- AlB2-type HfB2 (space group P6/mmm): r²SCAN cell volume V 29.58 Å³, number of formula units Z 1
- rutile SnO2 (space group P4_2/mnm): r2SCAN0 conventional cell volume 70.68 Å³, number of formula units Z 2
- PbBi2Nb2O9 (space group I4/mmm): r²SCAN volume of the conventional unit cell (28 atoms) 378.6 Å³
- AlTi3C2 MAX phase: GGA-PBEsol cell volume (Z = 2) 149.2 Å³
- RuSi2 (space group Immm): GGA-PBEsol volume of the unit cell (Z = 2) 83.06 Å³
- In2MgK2Cs2As4 (space group C2/m): r2SCAN+rVV10 unit cell volume (44 atoms) 1443 Å³
- Ca2IBr3 (space group P-3m1): r2SCAN+rVV10 volume of the unit cell 415.2 Å³, number of formula units Z 2, volume per atom 34.60 Å³
- Ir2Si3 (space group P63/mmc): r²SCAN unit cell volume 152.0 Å³, number of atoms in the cell 10, volume per atom 15.20 Å³
- Co3NiIn2 (space group Amm2): GGA-PBEsol conventional cell volume 161.0 Å³, number of formula units Z 2, volume per atom 13.42 Å³
- Ag3NaKF5 (space group R3m): r2SCAN+U volume of the conventional unit cell (hexagonal axes, Z = 3) 443.1 Å³, volume per atom 14.77 Å³
- MoTaC2 (space group P4/mmm): MS-B86bl volume of the unit cell 42.88 Å³, number of formula units Z 1, volume per atom 10.72 Å³
- InGaSTe (space group P-3m1): HSE06+D3(BJ) unit cell volume 213.3 Å³, number of formula units Z 2